When Li₂Ca₃MgSi₂N₆ (C2/m) is calculated with r2SCAN meta-GGA, the m_e*[010] is 0.36 m_0, the conduction-band effective mass 8° off the bc-plane normal is 3.5 m_0 and the effective electron mass at 8° to the c direction is 16 m_0. When FrNaF₂ (P4/nmm) is calculated with r2SCAN meta-GGA, the conduction-band effective mass parallel to the ab plane is 0.39 m_0 and the effective electron mass in the c direction is 0.41 m_0. When Rb₂Tb₂NpS₆ (C2/m) is calculated with r²SCAN+rVV10, the m_e*[100] is 3.2 m_0 and the m_e*[010] is 4.6 m_0. When K₂CeAu₂Se₄ (C2/m) is calculated with r²SCAN+rVV10, the m_e*[010] is 7.0 m_0. When ordered Rb₀.₅K₁.₅AgBi (Pm) is calculated with r²SCAN+rVV10, the electron effective mass m_e* at 9° to [101̄] is 0.33 m_0 and the effective mass of electrons in the plane perpendicular to that direction is 0.21 m_0. We ran r2SCAN meta-GGA on Sr₃C₃H₂ (Cmcm) and found that its effective electron mass in the c direction is 0.37 m_0, its m_e*[100] is 0.78 m_0 and its m_e*[010] is 1.2 m_0. When La₂MnTiO₆ (P2₁/c) is calculated with r²SCAN+U, the m_e*[010] is 2.3 m_0, the effective electron mass in the c direction is 4.6 m_0 and the m_e* (⊥ bc) is 35 m_0. When NiBr2 (R-3m) is calculated with r²SCAN+U+rVV10, the conduction-band effective mass parallel to the ab plane is 2.0 m_0. When Bi₂Cu₂O₂SeS (P4mm) is calculated with r2SCAN meta-GGA, the conduction-band effective mass parallel to the ab plane is 0.25 m_0 and the effective electron mass in the c direction is 2.6 m_0. When CrPaRuO6 (P-31c) is calculated with r²SCAN+U, the conduction-band effective mass parallel to the ab plane is 5.4 m_0 and the effective electron mass in the c direction is 8.2 m_0. When FrGdS₂ (R3̄m) is calculated with r²SCAN+rVV10, the conduction-band effective mass parallel to the ab plane is 0.47 m_0 and the effective electron mass in the c direction is 0.59 m_0. When CH₃ON₅ (Cc) is calculated with r²SCAN+rVV10, the m_e*[010] is 2.6 m_0, the effective electron mass at 11° to the c direction is 5.6 m_0 and the conduction-band effective mass 11° off the bc-plane normal is 15 m_0. When K2Mg2O3 (P21/c) is calculated with r2SCAN meta-GGA, the electron effective mass m_e* at 5° to [101̄] is 0.38 m_0, the m_e*[010] is 0.40 m_0 and the conduction-band effective mass along the [101] axis is 0.44 m_0. We ran r²SCAN+U on bismuth ferrite (BiFeO₃) (P4mm) and found that its conduction-band effective mass parallel to the ab plane is 0.36 m_0 and its effective electron mass in the c direction is 0.44 m_0. When EuAt₂·2H₂O (C2/c) is calculated with r2SCAN meta-GGA, the effective electron mass at 3° to the c direction is 0.21 m_0, the m_e*[010] is 0.22 m_0 and the conduction-band effective mass 3° off the bc-plane normal is 0.23 m_0. We ran r²SCAN+rVV10 on KLi₂Bi (Pmmn) and found that its m_e*[010] is 0.16 m_0, its m_e*[100] is 0.17 m_0 and its effective electron mass in the c direction is 0.22 m_0. When BaO2 (C2/c) is calculated with r2SCAN meta-GGA, the effective electron mass at 32° to the c direction is 0.48 m_0, the m_e*[010] is 0.83 m_0 and the conduction-band effective mass 32° off the bc-plane normal is 1.1 m_0. When Cs₂PoO₃ (P321) is calculated with r²SCAN+rVV10, the conduction-band effective mass parallel to the ab plane is 1.1 m_0 and the effective electron mass in the c direction is 3.7 m_0. When ScNb3(PO4)6 (R3) is calculated with r2SCAN meta-GGA, the conduction-band effective mass parallel to the ab plane is 6.9 m_0 and the effective electron mass in the c direction is 7.9 m_0. When norbergite (Mg₃SiO₄F₂) is calculated with r2SCAN meta-GGA, the effective electron mass in the c direction is 0.45 m_0, the m_e*[010] is 0.46 m_0 and the m_e*[100] is 0.47 m_0. We ran r2SCAN meta-GGA on LaGdO3 (Pnma) and found that its m_e*[100] is 5.3 m_0, its m_e*[010] is 6.7 m_0 and its effective electron mass in the c direction is 11 m_0. When Tl₃AgI₅ (P6̄2c) is calculated with r²SCAN+rVV10, the effective electron mass in the c direction is 0.096 m_0. We ran r2SCAN meta-GGA on Fr₂Li₃GaO₄ (Ibam) and found that its effective electron mass in the c direction is 0.30 m_0, its m_e*[100] is 0.35 m_0 and its m_e*[010] is 0.36 m_0. When KC3O4N3 (C2/m) is calculated with r2SCAN meta-GGA, the m_e*[010] is 0.80 m_0, the electron effective mass m_e* at 20° to [101] is 2.2 m_0 and the electron effective mass m_e* at 24° to [101̄] is 7.3 m_0.